First-principles data

Cr4MnAl [P4/mmm] | r2SCAN meta-GGA | cell volume per atom: 14 Å³ per atom